Simulation summary

Formula & Symmetry & Case & Method & Remark & Heat of formation [eV atom⁻¹] \\
\hline
tetragonal PdNiCo$_{2}$Zr$_{8}$ & P422, no. 89 & - & AM05 & - & -0.34 \\
monoclinic Zn$_{4}$CoMn & C2/m, no. 12 & - & r²SCAN & - & -0.05 \\
CdBe2SeS2 & Cc & - & MS0 & doubtful: it includes the strain energy of another functional's geometry & -0.90 \\
AsO2 & Pnma & sheet, 1 layer & SevenNet-0+D3(BJ) (machine-learned potential) & - & -1.03 \\
orthorhombic GaV$_{9}$Ge$_{2}$ & Pmmm, no. 47 & - & r²SCAN & - & -0.33 \\
rhombohedral Zn$_{2}$Nb$_{3}$Ta$_{3}$ & R32, no. 155 & 1/1 SL & HSE06 & doubtful: it includes the strain energy of another functional's geometry & 0.05 \\
Zr2SSe2Te & P3m1 & - & HSE06 & doubtful: it includes the strain energy of another functional's geometry & -1.47 \\
rhombohedral GeSi$_{8}$C & R3m, no. 160 & - & AM05 & doubtful: it includes the strain energy of another functional's geometry & 0.21 \\
SrCa2Ge6 & P6/mmm & - & r²SCAN & - & -0.42 \\
ZnInVCl6 & C2 & - & r2SCAN+U+rVV10 & - & -1.30 \\
Hf2CoIn & C2/m & - & r²SCAN & - & -0.30 \\
MgTiIrIn & F-43m & - & r²SCAN & - & -0.49 \\